DFT results

Crystal	Space group	Theory	Result
Rh2NiGa	Fm-3m	r2SCAN	cell volume V 207.8 Å³; number of formula units Z 4; volume per atom 12.99 Å³
Ta3W2Mo	P4/mmm	EAM (force field)	cell volume V (6 atoms) 100.5 Å³; volume per atom 16.75 Å³
ordered Mg0.5Cd0.5Te	I-42d	LDA	cell volume V 528.3 Å³; number of atoms in the cell 16; volume per atom 33.02 Å³
Nb2Sn3Pb	Fdd2	HSE06	cell volume V (48 atoms) 1086 Å³
NaFeO2	C2/m	PBE	cell volume V 86.87 Å³; number of atoms in the cell 8
CsKF2	Fd-3m	r2SCAN+rVV10	cell volume V 1416 Å³; number of atoms in the cell 64
Ca3PN	Pm-3m	r2SCAN+rVV10	cell volume V 102.8 Å³; number of formula units Z 1; volume per atom 20.57 Å³
Rb2InLaS4	P2/m	PBEsol	cell volume V 219.1 Å³; number of atoms in the cell 8
tetragonal Mo5Si3	I4/mcm	r2SCAN	cell volume V 456.3 Å³; number of atoms in the cell 32
HfZr3Pb2As2	P3m1	SevenNet-0 (machine-learned potential)	cell volume V (8 atoms) 184.5 Å³
MnI2	P-3m1	r2SCAN+rVV10	cell volume V (3 atoms) 100.1 Å³; volume per atom 33.35 Å³
Zr4ZnGa	I422	OFR2	cell volume V (12 atoms) 236.2 Å³
LiYSSe	R3m	PBEsol+D3(BJ)+SOC	cell volume V (hexagonal axes) 238.3 Å³; number of atoms in the cell 12
GaY3N4	P-43m	revPBE	cell volume V (Z = 1) 136.0 Å³
Ti3Mo2Cu	P4/mmm	rev-vdW-DF2	cell volume V (Z = 1) 91.94 Å³
Lu2S2Te	P-3m1	r2SCAN	cell volume V (5 atoms) 125.8 Å³